DFT results

compound	space group	method	remark	result
tetragonal Rh4SmB4	P42/nmc	DFT-r2SCAN	4f moments left out	total magnetic moment per formula unit 0.00 μB
monoclinic KAsS2	C2/c	rev-vdW-DF2	-	magnetic moment 0.00 μB per formula unit
tetragonal RhMg2	I4/mmm	DFT-r2SCAN	-	magnetic moment 0.00 μB/formula unit
D03 WTa3	-	DFT-PBEsol	-	total magnetic moment 0.00 μB per formula unit
triclinic Ta16SnNi7O48	P-1	r2SCAN+U	the magnetic order is undecided	total spin moment 2.00 μB/formula unit
TiVCl6	P-31m	PBE+D3(BJ)	other calculations of this phase find no net moment	net moment 2.00 μB/formula unit
CaCr2O5	P21/m	DFT-r2SCAN	not the ground state; doubtful: this method may have relaxed the cell to another structure than the given one	total magnetic moment 0.72 μB per formula unit
rhombohedral CrCsS2	R-3m	DFT-PBE	other calculations of this phase find no net moment	net moment 3.0 μB/formula unit
ScCr2Zn	P4/nmm	DFT-r2SCAN	-	total spin moment 0.00 μB per formula unit
monoclinic NbCl4	C2/m	r2SCAN+rVV10	-	net magnetic moment 0.00 μB/formula unit
orthorhombic TiSc2O5	Pnma	DFT-HSE06	-	magnetic moment 0.00 μB/formula unit
KInGe4Se9S	C2	r2SCAN+rVV10	-	magnetic moment per formula unit 0.00 μB